First-principles data

tetragonal CeLaTa2Se2 in P4mm by LDA -> unit cell volume (Z = 1) 145.9 Å³, volume per atom 24.32 Å³
antifluorite Na2Te by SCAN -> cell volume (12 atoms) 379.7 Å³, volume per atom 31.64 Å³
alpha-WO3 in P4/nmm by PBEsol -> cell volume V 111.2 Å³, number of atoms in the cell 8
stannite Cu2BeSnSe4 by r2SCAN -> unit cell volume 344.2 Å³, number of formula units Z 2